First-principles data

We ran r²SCAN on Sn₂K₂Si₂O₇ in P3̄m1 (temp. 600 K) and found that its median free path (heat carriers) is 8.7 nm, its median speed (heat carriers) is 2.8 km/s and its median lifetime (heat carriers) is 3.3 ps. We ran r²SCAN on BeAl2S4 in I-42m (at 600 K) and found that its median free path (heat carriers) is 54 nm, its median speed (heat carriers) is 3.8 km/s and its median lifetime (heat carriers) is 13 ps. We ran r²SCAN on Mg₄B₆O₁₂Se in I4̄3m (temp. 300 K) and found that its median free path (heat carriers) is 110 nm, its median speed (heat carriers) is 4.4 km/s and its median lifetime (heat carriers) is 20 ps. When CuRb₂Cl₄ in Cmce (temp. 300 K) is calculated with r2SCAN+rVV10, the median free path (heat carriers) is 12 nm, the median speed (heat carriers) is 1.9 km/s and the median lifetime (heat carriers) is 6.3 ps. We ran r2SCAN+rVV10 on ordered CaSe₀.₇₅S₀.₂₅ in P4/mmm (temp. 600 K) and found that its median free path (heat carriers) is 17 nm, its median speed (heat carriers) is 2.7 km/s and its median lifetime (heat carriers) is 7.1 ps. We ran r²SCAN on AlScY₂O₆ in P2₁/c (temp. 600 K) and found that its median free path (heat carriers) is 22 nm, its median speed (heat carriers) is 4.0 km/s and its median lifetime (heat carriers) is 4.2 ps. When Hf₅Si₄ in P4₁2₁2 (temp. 300 K) is calculated with r²SCAN, the median free path (heat carriers) is 130 nm, the median speed (heat carriers) is 2.8 km/s and the median lifetime (heat carriers) is 45 ps. When Cu3Al in Pmmn (at 300 K) is calculated with r²SCAN, the median free path (heat carriers) is 18 nm, the median speed (heat carriers) is 2.6 km/s and the median lifetime (heat carriers) is 6.5 ps.